Crystal  Symmetry  Case  Theory  Remark  Result
Ti<sub>2</sub>Cr<sub>2</sub>AlC<sub>3</sub> MAX phase  -  neutral aluminum vacancy (VAl)  r²SCAN  -  change of the net moment by a vacancy 1.31 μB
cadmium thiogallate (CdGa<sub>2</sub>S<sub>4</sub>)  -  -  BLYP  -  energy of formation -0.72 eV/atom
AlInP<sub>2</sub>(100) [zincblende (110)]/AlInAs<sub>2</sub>(100) [zincblende (110)] interface  -  -  HSE06  not checked against measurements  valence offset (film less substrate) -0.57 eV; conduction offset (film less substrate) 0.21 eV
NaRhS2  P-3m1  -  GGA-PBEsol  doubtful  static permittivity 13.9
orthorhombic CaAgCuSi<sub>2</sub>  F222, #22  -  HSE06  -  volume 17.8 Å³/atom
rhombohedral CaY<sub>2</sub>Ir<sub>9</sub>  R-3m, #166  -  r²SCAN  -  absorption of a small sphere in water (400 to 700 nm) 12 μm²/μm³; absorption of a small sphere in water (700 to 1350 nm) 3.4 μm²/μm³
cubic WTeO<sub>6</sub>  Fm-3m, #225  -  r²SCAN  -  electrons per atom (filled shells, O 2p) 5.0; band centre from the valence band top (filled shells, O 2p) -2.86 eV
tetragonal BaNd<sub>2</sub>ZnO<sub>5</sub>  I4/mcm, #140  -  HSE06  -  energy of formation -2.85 eV/atom
monoclinic Ga<sub>4</sub>SnS<sub>7</sub>  Pc, #7  magnesium replacing gallium (MgGa), site 2a at 0.5 0.07 0.0, in the growth that favours it most  r²SCAN with HSE06 band edges  -  formation energy with Fermi level in mid gap 0.41 eV
monoclinic K<sub>3</sub>Sr<sub>2</sub>PaO<sub>6</sub>  C2/m, #12  -  r²SCAN  -  energy above hull 0.0 meV/atom; cohesive energy 5.29 eV/atom; density 4.81 g/cm³; formation energy with spin-orbit coupling -2.839 eV/atom
tetragonal LaRuIrGe<sub>2</sub>  I-4m2, #119  -  r²SCAN  metallic, and in good metals electrons carry most of the heat  bulk over shear modulus 1.69; longitudinal sound speed 4.85 km/s; transverse sound speed 2.79 km/s; mean sound speed 3.10 km/s; Debye temperature 348 K; minimum lattice thermal conductivity 0.82 W/(m K)
YWN3  Pm  -  r²SCAN shifted to the HSE06 gap  -  calculated onset above band gap 0.04 eV; onset of direct absorption at 10 per μm 3.05 eV; direct absorption at 589 nm 2.2 per μm; efficiency of an ideal solar cell 0.5 μm thick by direct absorption 22.5 %
Y3InO  Pm-3m  -  r²SCAN  -  rms displacement along one axis at 0 K (Y) 0.040 Å; rms displacement along one axis at 0 K (In) 0.039 Å; rms displacement along one axis at 0 K (O) 0.058 Å
trigonal MgPb<sub>3</sub>Sn<sub>2</sub>Te<sub>6</sub>  P3m1, #156  -  GGA-PBEsol  -  bulk modulus 47 GPa
orthorhombic Cu<sub>2</sub>SiSe<sub>3</sub>  Cmc2<sub>1</sub>, #36  -  r²SCAN  -  electron Frohlich coupling 0.119; electron polaron binding 4.3 meV; electron polaron mass 0.14 m_e; hole Frohlich coupling 0.272; hole polaron binding 9.8 meV; hole polaron mass 0.76 m_e
orthorhombic Sr<sub>3</sub>Al<sub>4</sub>  Immm, #71  -  r²SCAN  -  volume 31.4 Å³/atom
triclinic Sn₂SSeTe₂  P1  -  HSE06  -  calculated band gap 1.06 eV
VMo5Al2  P-4m2  -  rev-vdW-DF2  doubtful: it includes the strain energy of another functional's geometry  energy of formation -0.22 eV/atom
TaWGe2Si2  P4/mmm  (110) surface, 9.3 Å film  r²SCAN  -  density of states within about 0.2 eV of the Fermi level 0.606 states/eV per atom
CaAgGaF6  P-31c  holes  HSE06+SOC  The holes are so heavy that they may hop rather than move in bands, which the calculation assumes  Seebeck coefficient at 900 K (doping 1e+18 per cm³) 863 μV/K; Seebeck coefficient at 900 K (doping 1e+19 per cm³) 664 μV/K; Seebeck coefficient at 900 K (doping 1e+20 per cm³) 466 μV/K; Seebeck coefficient at 900 K (doping 1e+21 per cm³) 266 μV/K
monoclinic FeGa<sub>2</sub>VO<sub>6</sub>  C2/c, #15  -  r²SCAN+U  -  distance to the next valence band of its spin 0.18 eV
amorphous Si<sub>33.9</sub>B<sub>8.5</sub>O<sub>11.5</sub>N<sub>46.1</sub>  -  -  r²SCAN+rVV10  a learned potential made the glass  longitudinal speed of sound 9.63 km/s; transverse speed of sound 5.57 km/s
Sn2TeI2  R-3m  119Sn Mössbauer spectrum  r²SCAN+rVV10  -  isomer shift against CaSnO3 or SnO2 (Sn) 3.82 mm/s; quadrupole splitting (Sn) -0.06 mm/s; field gradient Vzz (Sn) 0.71 ×10²¹ V/m²; field gradient's asymmetry (Sn) 0.00
tetragonal CoMnAlO<sub>4</sub>  P4<sub>1</sub>22, #91  at 600 K  r²SCAN+U  -  lattice thermal conductivity within one 100 nm grain (a) 5.5 W/(m K); lattice thermal conductivity within one 100 nm grain (b) 5.5 W/(m K); lattice thermal conductivity within one 100 nm grain (c) 4.6 W/(m K)